* Y4CuAg2Al (space group R-3m): DFT-r2SCAN volume-normalized absorption cross section of a small nanosphere in water (400–700 nm) 21 μm²/μm³, volume-normalized absorption cross section of a small nanosphere in water (700–1350 nm) 8.9 μm²/μm³
* Al2GaIr2NiZr3 (space group Amm2): DFT-r2SCAN volume-normalized absorption cross section of a small nanosphere in water (400–700 nm) 12 μm²/μm³, volume-normalized absorption cross section of a small nanosphere in water (700–1350 nm) 4.2 μm²/μm³
* Pt2PdIr (space group P4/mmm): DFT-r2SCAN volume-normalized absorption cross section of a small nanosphere in water (400–700 nm) 9.5 μm²/μm³, volume-normalized absorption cross section of a small nanosphere in water (700–1350 nm) 1.8 μm²/μm³
* Sr4MgNb3O12 (space group Im-3m): DFT-r2SCAN volume-normalized absorption cross section of a small nanosphere in water (400–700 nm) 0.64 μm²/μm³, volume-normalized absorption cross section of a small nanosphere in water (700–1350 nm) 2.6 μm²/μm³
* Nb2PdGa (space group P4/mmm): DFT-r2SCAN volume-normalized absorption cross section of a small nanosphere in water (400–700 nm) 15 μm²/μm³, volume-normalized absorption cross section of a small nanosphere in water (700–1350 nm) 3.9 μm²/μm³
* InTi2C (space group P6_3/mmc): DFT-r2SCAN volume-normalized absorption cross section of a small nanosphere in water (400–700 nm) 14 μm²/μm³, volume-normalized absorption cross section of a small nanosphere in water (700–1350 nm) 5.0 μm²/μm³
* Rh4FeY2B4 (space group Fmmm): DFT-r2SCAN volume-normalized absorption cross section of a small nanosphere in water (400–700 nm) 15 μm²/μm³, volume-normalized absorption cross section of a small nanosphere in water (700–1350 nm) 3.9 μm²/μm³
* InZnMg2Sr (space group I4mm): DFT-r2SCAN volume-normalized absorption cross section of a small nanosphere in water (400–700 nm) 24 μm²/μm³, volume-normalized absorption cross section of a small nanosphere in water (700–1350 nm) 6.3 μm²/μm³
* Zn5Rh4Ge (space group C2/m): DFT-r2SCAN volume-normalized absorption cross section of a small nanosphere in water (400–700 nm) 18 μm²/μm³, volume-normalized absorption cross section of a small nanosphere in water (700–1350 nm) 5.6 μm²/μm³
* Sn5Zn2La5 (space group C2/m): DFT-r2SCAN volume-normalized absorption cross section of a small nanosphere in water (400–700 nm) 15 μm²/μm³, volume-normalized absorption cross section of a small nanosphere in water (700–1350 nm) 5.5 μm²/μm³
* Al7Pd4La3 (space group C2/m): DFT-r2SCAN volume-normalized absorption cross section of a small nanosphere in water (400–700 nm) 18 μm²/μm³, volume-normalized absorption cross section of a small nanosphere in water (700–1350 nm) 4.1 μm²/μm³
* AlGaBa (space group Cm): DFT-r2SCAN volume-normalized absorption cross section of a small nanosphere in water (400–700 nm) 13 μm²/μm³, volume-normalized absorption cross section of a small nanosphere in water (700–1350 nm) 5.6 μm²/μm³
* Ga2MgLa (space group Pnma): DFT-r2SCAN volume-normalized absorption cross section of a small nanosphere in water (400–700 nm) 15 μm²/μm³, volume-normalized absorption cross section of a small nanosphere in water (700–1350 nm) 6.1 μm²/μm³
* C40 TaGe2: DFT-r2SCAN volume-normalized absorption cross section of a small nanosphere in water (400–700 nm) 7.5 μm²/μm³, volume-normalized absorption cross section of a small nanosphere in water (700–1350 nm) 4.0 μm²/μm³
* Mg5Pd4Cu (space group P4/mmm): DFT-r2SCAN volume-normalized absorption cross section of a small nanosphere in water (400–700 nm) 29 μm²/μm³, volume-normalized absorption cross section of a small nanosphere in water (700–1350 nm) 2.3 μm²/μm³
* PtIrVNb (space group Pmmm): DFT-r2SCAN volume-normalized absorption cross section of a small nanosphere in water (400–700 nm) 8.8 μm²/μm³, volume-normalized absorption cross section of a small nanosphere in water (700–1350 nm) 4.1 μm²/μm³
* post-perovskite IrCaO3: DFT-r2SCAN volume-normalized absorption cross section of a small nanosphere in water (400–700 nm) 3.1 μm²/μm³, volume-normalized absorption cross section of a small nanosphere in water (700–1350 nm) 7.9 μm²/μm³
* ZnPtPdHf (space group I-4m2): DFT-r2SCAN volume-normalized absorption cross section of a small nanosphere in water (400–700 nm) 13 μm²/μm³, volume-normalized absorption cross section of a small nanosphere in water (700–1350 nm) 4.3 μm²/μm³
* inverse perovskite InSm3N: DFT-r2SCAN volume-normalized absorption cross section of a small nanosphere in water (400–700 nm) 16 μm²/μm³, volume-normalized absorption cross section of a small nanosphere in water (700–1350 nm) 2.6 μm²/μm³
* ZnPdNd (space group P-62m): DFT-r2SCAN volume-normalized absorption cross section of a small nanosphere in water (400–700 nm) 21 μm²/μm³, volume-normalized absorption cross section of a small nanosphere in water (700–1350 nm) 5.8 μm²/μm³
* Al3ZnAg3 (space group R3m): DFT-r2SCAN volume-normalized absorption cross section of a small nanosphere in water (400–700 nm) 9.5 μm²/μm³, volume-normalized absorption cross section of a small nanosphere in water (700–1350 nm) 3.6 μm²/μm³
* OsCoRbP2 (space group I-4m2): DFT-r2SCAN volume-normalized absorption cross section of a small nanosphere in water (400–700 nm) 17 μm²/μm³, volume-normalized absorption cross section of a small nanosphere in water (700–1350 nm) 3.8 μm²/μm³
* Sc4C2BiP (space group P-6m2): DFT-r2SCAN volume-normalized absorption cross section of a small nanosphere in water (400–700 nm) 17 μm²/μm³, volume-normalized absorption cross section of a small nanosphere in water (700–1350 nm) 8.0 μm²/μm³
* SmTe2 (space group P4/nmm): r2SCAN+rVV10 volume-normalized absorption cross section of a small nanosphere in water (400–700 nm) 11 μm²/μm³, volume-normalized absorption cross section of a small nanosphere in water (700–1350 nm) 12 μm²/μm³
* Pt2Pd8Te (space group C2/m): DFT-r2SCAN volume-normalized absorption cross section of a small nanosphere in water (400–700 nm) 15 μm²/μm³, volume-normalized absorption cross section of a small nanosphere in water (700–1350 nm) 3.2 μm²/μm³
* Zn4Au3La (space group P4/mmm): DFT-r2SCAN volume-normalized absorption cross section of a small nanosphere in water (400–700 nm) 21 μm²/μm³, volume-normalized absorption cross section of a small nanosphere in water (700–1350 nm) 2.8 μm²/μm³
* Cu11La3 (space group Immm): DFT-r2SCAN volume-normalized absorption cross section of a small nanosphere in water (400–700 nm) 20 μm²/μm³, volume-normalized absorption cross section of a small nanosphere in water (700–1350 nm) 4.8 μm²/μm³
* TiCu4Zn (space group Pmmm): DFT-r2SCAN volume-normalized absorption cross section of a small nanosphere in water (400–700 nm) 18 μm²/μm³, volume-normalized absorption cross section of a small nanosphere in water (700–1350 nm) 3.8 μm²/μm³
* PtRhMoTa (space group Pmmm): DFT-r2SCAN volume-normalized absorption cross section of a small nanosphere in water (400–700 nm) 9.2 μm²/μm³, volume-normalized absorption cross section of a small nanosphere in water (700–1350 nm) 4.2 μm²/μm³
* simple cubic As: DFT-r2SCAN volume-normalized absorption cross section of a small nanosphere in water (400–700 nm) 1.9 μm²/μm³, volume-normalized absorption cross section of a small nanosphere in water (700–1350 nm) 0.75 μm²/μm³
* Zn2FeMn (space group I4/mmm): DFT-r2SCAN volume-normalized absorption cross section of a small nanosphere in water (400–700 nm) 20 μm²/μm³, volume-normalized absorption cross section of a small nanosphere in water (700–1350 nm) 6.6 μm²/μm³
* ZnRhRuV (space group F-43m): DFT-r2SCAN volume-normalized absorption cross section of a small nanosphere in water (400–700 nm) 5.9 μm²/μm³, volume-normalized absorption cross section of a small nanosphere in water (700–1350 nm) 1.8 μm²/μm³